First-principles data

* ferroelectric orthorhombic HfO2(100)/rhombohedral NiTiO3(10-11): r2SCAN+rVV10 with HSE06 band edges valence band offset ΔE_v (positive if lower in NiTiO3) -0.48 eV, conduction band offset ΔE_c (positive if lower in NiTiO3) 1.40 eV
* Ac3AlTe6 in P21212: the study of doping limits (r2SCAN, against HSE06's band edges) n-type doping limit below the CBM -0.35 eV
* Sc2Pt12Ge7 in P-6: DFT (r2SCAN) formation energy per atom -0.61 eV/atom
* CuAuAl2O4 in P-6m2, n-type carriers: HSE06 + SOC maximum power factor per unit relaxation time (PF/τ) at room temperature 5.0 ×10¹⁰ W/(m K² s), maximum power factor per unit relaxation time (PF/τ) at 600 K 19 ×10¹⁰ W/(m K² s), maximum power factor per unit relaxation time (PF/τ) at 900 K 35 ×10¹⁰ W/(m K² s)
* La6FeCl11 in C2/m: hybrid DFT (HSE06) calculated E_g 0.76 eV
* Sc3VO4Br4 in Fmm2, under an applied pressure of 1.5 GPa: DD-RSH-CAM calculated E_g 4.85 eV
* NiPtAg4Cu10 in Pm, -1.5% uniaxial strain along [001]: DFT (r2SCAN) calculated E_g 0.00 eV
* LaNiRhSnP in P4/nmm: DFT (r2SCAN) modulus of the nickel nuclear quadrupole coupling e²Qq/h 7.70 MHz, max. NQR freq. (Ni) 3.85 MHz, V_zz(Rh) -4.33 ×10²¹ V/m², Rh quadrupolar asymmetry parameter η_Q 0.00, V_zz(Sn) -16.2 ×10²¹ V/m², Sn quadrupolar asymmetry parameter η_Q 0.00